First-principles data

| Compound | Symmetry | System | Theory | Remark | Electron effective mass [m0] | experimental value |
|---|---|---|---|---|---|---|
| Ru2CaO6 | P-31m, No. 162 | - | r²SCAN | - | 4.40 | - |
| Ba2MgH6 | P-3m1 | - | r²SCAN | - | 0.42 | - |
| C21H14BrFO2S | P-1, No. 2 | - | r2SCAN+rVV10 | - | 28.00 | - |
| GdRbSe2 | P6_3/mmc, No. 194 | - | r2SCAN+rVV10 | - | 0.67 | - |
| CdAuF5 | P-1 | - | rVV10 | - | 3.01 | - |
| K2LiSbS4 | I-42m | - | r2SCAN+rVV10 | - | 1.80 | - |
| BiCaS2Br | C2/m, No. 12 | - | GGA-PBEsol | - | 0.36 | - |
| LuSc(BO3)2 | R-3 | - | r²SCAN | - | 2.20 | - |
| TcNiAcO6 | P312, No. 149 | - | r2SCAN+U | - | 0.83 | - |
| C22H34N2Ni2O20 | P-1, No. 2 | - | r2SCAN+rVV10 | - | 9.90 | - |
| MgZnS2 | Pmc21 | -2.4% uniaxial strain along [010] | HSE06 | - | 0.24 | - |
| silver(II) disulfate | P-1, No. 2 | - | r²SCAN | - | 3.00 | - |
| wurtz-stannite CdAg2SiS4 | - | - | r²SCAN | - | 0.22 | - |
| Sn2BaN2 | R-3m, No. 166 | - | vdW-DF2 | doubtful: it relaxed to a cell whose proportions differ from the given one's by over 8% | 0.13 | - |
| Zr3BrCl7 | P3m1, No. 156 | - | r2SCAN+rVV10 | - | 5.40 | - |
| ScPb2TaO6 | P4/mmm | - | r²SCAN | doubtful | 0.47 | - |
| InAl2B2As5 | Cm, No. 8 | - | r2SCAN+rVV10 | - | 0.31 | - |
| GdNiBi | F-43m | - | r²SCAN | - | 0.63 | - |
| SrLu2O4 | Cmcm | - | r²SCAN | - | 0.64 | - |
| KRaSiO3(OH) | P21 | - | r²SCAN | - | 0.43 | - |
| BiNa3S4 | I-42m, No. 121 | - | GGA-PBEsol | - | 0.55 | - |
| InBi2S4Cl | C2/m, No. 12 | - | LAK | - | 0.33 | - |
| indium(III) selenide | P6_3mc, No. 186 | carriers: both | HSE06 with spin-orbit coupling where it matters, over all directions | - | 0.37 | In2Se3 (phase not stated): electron mass 0.24 m_e |
| Al2SiS | I-42d | - | LDA | - | 0.34 | - |